Computed values

1. hcp Y (space group #194): PBEsol unit cell volume 62.72 Å³, number of atoms in the cell 2
2. ZrGaSn (space group #65): r²SCAN unit cell volume (Z = 4) 247.0 Å³
3. CdSiSbAs (space group I212121): r²SCAN unit cell volume 433.5 Å³, number of atoms in the cell 16, volume per atom 27.09 Å³
4. BiGaO<sub>3</sub> (space group #7): HSE06+D3 unit cell volume (Z = 2) 125.9 Å³
5. YCo2Si2 (space group I4/mmm): r²SCAN unit cell volume 144.4 Å³, number of formula units Z 2
6. W<sub>6</sub>Mo<sub>3</sub>Cr<sub>3</sub>C<sub>7</sub>N<sub>5</sub> (space group #1): HSE06 unit cell volume 229.7 Å³, number of atoms in the cell 24, volume per atom 9.569 Å³
7. ScCu2Sn3 (space group P6/mmm): HSE06 unit cell volume (Z = 1) 132.0 Å³
8. In<sub>3</sub>Al (space group #65): PET-MAD-S 1.6 (machine-learned potential) unit cell volume 188.6 Å³, number of formula units Z 2, volume per atom 23.58 Å³